First-principles data

Nb₃TeS₅ [P31m]; GFN1-xTB (tight binding) (remark: doubtful: it relaxed to a cell whose proportions differ from the given one's by over 8%); conventional cell volume 149.0 Å³; number of formula units Z 1; volume per atom 16.55 Å³
Li3OsO4 [P21/c]; r2SCAN; conventional cell volume (Z = 2) 138.4 Å³
Au2Se3 [Fdd2]; r2SCAN; conventional cell volume (Z = 8) 951.0 Å³; volume per atom 23.78 Å³
ScGa₂InO₆ [Cm]; PBE; conventional cell volume (Z = 2) 246.5 Å³
Zn₄HgTe₅ [I4̄]; r2SCAN+rVV10; conventional cell volume 585.6 Å³; number of formula units Z 2
K₃HI₂ [P4/mmm]; LDA; conventional cell volume 230.0 Å³; number of atoms in the cell 6
ReMo₂SnS₈ [P3m1]; PBE+D3(BJ); conventional cell volume 221.5 Å³; number of atoms in the cell 12
ordered Ta₀.₅Nb₀.₅Co₃ [P6̄m2]; r2SCAN; conventional cell volume 93.40 Å³; number of atoms in the cell 8; volume per atom 11.67 Å³
Al₃GaFe₄ [Pmmm]; PBEsol; conventional cell volume 92.35 Å³; number of formula units Z 1; volume per atom 11.54 Å³
C₈H₆Se₂ [P2₁/c]; HSE06+D3(BJ); conventional cell volume 382.3 Å³; number of formula units Z 2; volume per atom 11.95 Å³
Sc3AlGaN5 [Cmcm]; r2SCAN; conventional cell volume 420.1 Å³; number of formula units Z 4; volume per atom 10.50 Å³
cubic perovskite BaMoO3 [Pm-3m]; PBEsol+U; conventional cell volume 64.73 Å³; number of formula units Z 1
Hf4S5 [I4/m]; r2SCAN+rVV10; conventional cell volume 324.4 Å³; number of atoms in the cell 18
LaTiP₂O₈ [C2]; r2SCAN+U; conventional cell volume 309.6 Å³; number of formula units Z 2
Zn3PbS4 [Pm-3m]; PBEsol; conventional cell volume (Z = 1) 146.7 Å³
PtSrGe₃ [I4mm]; LDA; conventional cell volume (Z = 2) 197.4 Å³
Cs2YAsSe [P-6m2]; PBEsol; conventional cell volume (5 atoms) 213.1 Å³
B2 RhMn; r2SCAN; conventional cell volume 27.94 Å³; number of formula units Z 1
NbNaS₂ [P6̄m2]; LAK; conventional cell volume 74.04 Å³; number of formula units Z 1; volume per atom 18.51 Å³
Ag2CdSnSe2Te2 [Fmm2]; r2SCAN+rVV10; conventional cell volume 970.6 Å³; number of formula units Z 4; volume per atom 30.33 Å³
AlGaYLa [F4̄3m]; r2SCAN+D3(BJ); conventional cell volume (16 atoms) 394.4 Å³
YInB2N4 [Cm]; PBE; conventional cell volume 205.5 Å³; number of formula units Z 2
VPt2Si2Ge [Fmmm]; PBE; conventional cell volume 827.5 Å³; number of atoms in the cell 48
AuSrSe₂ [C2/m]; HSE06; conventional cell volume 449.5 Å³; number of formula units Z 4